When L12 Rh3Ti is calculated with OFR2 (remark: doubtful: it includes the strain energy of another functional's geometry), the enthalpy of formation is -0.64 eV per atom. When CaF2 (Fm-3m) is measured, the formation enthalpy is -1219.6 kJ/mol (fluorite, 298 K). When fluorite CaF2 (started as fluorite) is calculated with RPA@r²SCAN, the enthalpy of formation is -4.19 eV per atom. We ran r²SCAN+U on MnZnY2O6 in #14 and found that its enthalpy of formation is -2.94 eV per atom. We ran r²SCAN on TaBaNO2 in #123 and found that its enthalpy of formation is -2.62 eV per atom. When AcSi3 in #194 is calculated with r²SCAN, the enthalpy of formation is -0.33 eV per atom. We ran OFR2 on CuSi in #71 and found that its enthalpy of formation is 0.06 eV per atom. We ran PBEsol on Ni6TaHf in #187 and found that its enthalpy of formation is -0.45 eV per atom. We ran r²SCAN on Ba2Ge in #225 and found that its enthalpy of formation is -0.60 eV per atom. When Ti2SiGe in Cmmm is calculated with HSE06 (remark: doubtful: it includes the strain energy of another functional's geometry), the enthalpy of formation is -0.54 eV per atom. When C28H30MnN4O8 in #2 is calculated with r²SCAN+rVV10, the enthalpy of formation is -0.33 eV per atom. We ran r²SCAN+rVV10 on CePbBa2O6 in #148 and found that its enthalpy of formation is -2.76 eV per atom. When ordered Li2Te0.5S0.5 in #123 is calculated with r²SCAN, the enthalpy of formation is -1.31 eV per atom. When Ta2Rb3AsS11 in #9 is calculated with revPBE (remark: it relaxed far from the starting structure), the enthalpy of formation is -0.82 eV per atom. When FeCrB4 in #191 is calculated with PET-OMat-S (machine-learned potential), the enthalpy of formation is -0.21 eV per atom. We ran r²SCAN on Sc2PdAg in Fm-3m and found that its enthalpy of formation is -0.57 eV per atom. When PbIrNaH6 in #216 is calculated with r²SCAN, the enthalpy of formation is -0.22 eV per atom. We ran r²SCAN+rVV10 on Rh5As2 in #129 and found that its enthalpy of formation is -0.40 eV per atom. When Ni5Co in #189 is calculated with r²SCAN (remark: doubtful: it includes the strain energy of another functional's geometry), the enthalpy of formation is 0.02 eV per atom. We ran r²SCAN+rVV10 on C34H24N6O10Zn2 in #2 and found that its enthalpy of formation is -0.30 eV per atom. When Ag4Ni3Ir in #160 is calculated with r²SCAN (remark: doubtful), the enthalpy of formation is 0.28 eV per atom. When Zn4Cu2Sc8MgLi in #10 is calculated with r²SCAN, the enthalpy of formation is -0.27 eV per atom. When SiTe2 in #14 is calculated with r²SCAN+rVV10, the enthalpy of formation is -0.08 eV per atom. When Ru4CoMn3 in #164 is calculated with r²SCAN, the enthalpy of formation is 0.05 eV per atom. When Mg2Ni6B in Fm-3m is calculated with r²SCAN, the enthalpy of formation is -0.23 eV per atom.